Simulation summary

## Ni-Zn-Ga compound Ni5Zn3Ga2 [R-3m]
DFT-r2SCAN results
energy of formation: -0.3 eV/atom

## WTi2O6, (10-10) film, about 13 Å thick (on the ordered crystal's own axes), with Mo for the outermost Ti
LDA+U results
work function: 3.9 eV

## rubidium gadolinium yttrium sulfide Rb2GdYS4 [P-3m1]
r2SCAN+rVV10 shifted to the HSE06 gap results
refractive index at long wavelengths: 2.16
electronic permittivity: 4.65
refractive index at 589 nm: 2.26
birefringence at long wavelengths: 0.085
birefringence at 589 nm: 0.108
Abbe number: 15

## Pd9Cu2Bi [P4/mmm], neutral Pd vacancy (site 2 of 4), 24-atom cell, from the pure elements
PET-OMAD-S (machine-learned potential) results
defect formation energy: 1.4 eV

## Pd-Zn compound Pd6Zn [R-3m]
DFT-r2SCAN results
resistivity times mean free path along worst axis: 9.22 ×10⁻¹⁶ Ω m²

## manganese phosphide MnP4 [Cc], at 300 K
DFT-r2SCAN results
lattice thermal conductivity (a): 50 W/(m K)
lattice thermal conductivity (b): 42 W/(m K)
lattice thermal conductivity (c): 39 W/(m K)

## Na6HfF12 [P-1]
r2SCAN shifted to the HSE06 gap results
refractive index at 589 nm (at 44° from c): 1.40
refractive index at 589 nm (at 46° from a): 1.54
refractive index at 589 nm (at 37° from b): 3.71

## bismuth tungsten oxide Bi2WO6 [Pca21], chromium substitutional on tungsten
r2SCAN with HSE06 band edges results
emission width at 300 K (hole capture at charge -1): 0.64 eV

## YCsGeCl6 [P312]
r2SCAN+rVV10 shifted to the HSE06 gap results
refractive index at long wavelengths: 1.76
electronic permittivity: 3.09
refractive index at 589 nm: 1.80
birefringence at long wavelengths: 0.031
birefringence at 589 nm: 0.038
Abbe number: 24

## zinc-blende CdS [F-43m]
DFT-r2SCAN results
mean Bader charge (Cd): 0.94 e
mean Bader charge (S): -0.94 e

## barium strontium oxide Ba3SrO4 [Pm-3m], p-type carriers
HSE06 + SOC results
Seebeck coefficient at 600 K (doping 1e+18 per cm³): 746 μV/K
Seebeck coefficient at 600 K (doping 1e+19 per cm³): 548 μV/K
Seebeck coefficient at 600 K (doping 1e+20 per cm³): 354 μV/K
Seebeck coefficient at 600 K (doping 1e+21 per cm³): 177 μV/K

## C2/m CuAl(10-1) on F-43m AlP(100)
r2SCAN+rVV10 with HSE06 band edges results
remark: this method failed a lab check: a barrier's change between two metals on one substrate
electron barrier: 0.68 eV
hole barrier: 1.58 eV

## magnesium gallium tin nitride MgGa2SnN4 [I-42m]
DFT-r2SCAN results
remark: signs depend on the cell's orientation
piezoelectric strain coefficient (d14): 4.4 pC/N
piezoelectric strain coefficient (d36): 3.3 pC/N

## barium indium phosphide Ba2In5P5 [Pnma], hydrogen at an interstitial site, in the growth that favours it most
r2SCAN+rVV10 with HSE06 band edges results
remark: further charges may be stable
formation energy with Fermi level in mid gap: 0.83 eV

## Co-Ni-Pt compound Co3Ni4Pt4 [Immm]
r2SCAN + SOC results
spin magnetisation: 0.92 T

## zinc sulfide (001)–erbium monosilicide interface
DFT-r2SCAN results
interface energy: -1.02 J/m²